NiHf$_4$As [I422] was studied in r²SCAN, where its formation energy equals -0.61 eV per atom.